Computed values

We ran r²SCAN on barite-type CaSO4 (remark: has imaginary modes) and found that its softest phonon mode frequency (negative if unstable) is -98 cm-1, its phonon cut-off frequency ν_max is 1274 cm-1 and its maximum ωLO(Γ) is 1274 cm-1.
We ran r²SCAN on Tl2NpO4 (space group I4/mmm) (remark: has imaginary modes) and found that its softest phonon mode frequency (negative if unstable) is -92 cm-1, its phonon cut-off frequency ν_max is 762 cm-1 and its maximum ωLO(Γ) is 741 cm-1.
When MnSb4SeS6 (space group C2/m) is calculated with r²SCAN+rVV10 (remark: has imaginary modes), the softest phonon mode frequency (negative if unstable) is -48 cm-1, the phonon cut-off frequency ν_max is 335 cm-1 and the maximum ωLO(Γ) is 335 cm-1.
When Cu3Ta7O19 (space group P6_3/m) is calculated with r²SCAN (remark: has imaginary modes), the softest phonon mode frequency (negative if unstable) is -27 cm-1 and the phonon cut-off frequency ν_max is 997 cm-1.
When AuInGeS3 (space group Cmcm) is calculated with r²SCAN (remark: has imaginary modes), the softest phonon mode frequency (negative if unstable) is -57 cm-1, the phonon cut-off frequency ν_max is 351 cm-1 and the maximum ωLO(Γ) is 351 cm-1.
When As2Se3 (space group Pnma) is calculated with r²SCAN+rVV10 (remark: has imaginary modes), the softest phonon mode frequency (negative if unstable) is -32 cm-1, the phonon cut-off frequency ν_max is 281 cm-1 and the maximum ωLO(Γ) is 281 cm-1.
When CsTlNiF6 (space group Imma) is calculated with r²SCAN+U (remark: has imaginary modes), the softest phonon mode frequency (negative if unstable) is -29 cm-1, the phonon cut-off frequency ν_max is 560 cm-1 and the maximum ωLO(Γ) is 554 cm-1.
We ran r²SCAN on Mg2VN3 (space group C2/c) (remark: has imaginary modes) and found that its softest phonon mode frequency (negative if unstable) is -244 cm-1, its phonon cut-off frequency ν_max is 873 cm-1 and its maximum ωLO(Γ) is 873 cm-1.